orthorhombic Ba7Pd2In2 (space group No. 65) by r2SCAN => magnitude of the In quadrupole coupling constant 99.2 MHz, highest In NQR frequency 15.5 MHz
Co4B3 (space group C2/c), neutral Co vacancy (site 1 of 2), 42-atom cell by r²SCAN+rVV10 => electronic density of states near the Fermi level (within about 0.4 eV) 0.608 states/eV per atom, spin polarisation in the vicinity of the Fermi level -39.62 %, net magnetic moment of the simulation cell (spin only) 21.16 μ_B, maximum atom-resolved spin moment 1.253 μ_B
monoclinic AgP3Se6 (space group No. 5) by r²SCAN+rVV10 (remark: without LO-TO splitting) => highest-frequency Γ mode without LO–TO splitting 487 cm-1
tetragonal NaLi2CuH4 (space group No. 121) by r²SCAN shifted to the HSE06 gap => ordinary refractive index at 589 nm 2.05, refractive index along the c axis at 589 nm 2.11
triclinic Tl4Ta2S11 (space group No. 2) by r²SCANh => computed energy band gap 2.3 eV
Hg2Zn3Te5 (space group I-4m2), +1.5% biaxial strain in the (001) plane by SevenNet-l3i5 (machine-learned potential) => atomic volume 33 Å^3/atom
tetragonal Ta4MoWFe2 (space group No. 123), (2,2) superlattice by LDA (remark: doubtful: differences from other cells or methods may come from unequal k-meshes, smearings or other settings) => magnetic moment 0.1 μB per atom
NdCu2In (space group Fm-3m) by r2SCAN => C11 138 GPa, C12 61.4 GPa, C44 31.8 GPa
CaGaSi (space group I41md) by r2SCAN => Vzz(Ca) -0.17 ×10²¹ V/m², Ca quadrupolar asymmetry parameter ηQ 0.86, magnitude of the Ca quadrupole coupling constant 0.167 MHz, highest Ca NQR frequency 0.033 MHz, Vzz(Ga) 1.69 ×10²¹ V/m², Ga quadrupolar asymmetry parameter ηQ 0.99
C15H9ClN4O (space group P-1) by r²SCAN+rVV10 => electron band mass 16.00 m_0
monoclinic Sr2FeSbO6 (space group No. 12) by r²SCAN+U => energy offset ΔE to the next same-spin valence band 0.18 eV
monoclinic CrCoSi2 (space group No. 4) by r2SCAN => magnetic moment 0.2 μB per atom